BaPbW2O8 (I-4) by PBEsol -> directionally averaged hole effective mass (harmonic mean) 2.815 m₀, Voigt–Reuss–Hill shear modulus 23.71 GPa, E_VRH 63.77 GPa, Γ-point frequency of the computational cell's topmost phonon branch 910.4 cm-1, mixing enthalpy with respect to I41/a PbWO₄ and I41/a BaWO₄ 4.849 meV atom⁻¹, Poisson's ratio from the Hill-averaged bulk and shear moduli 0.345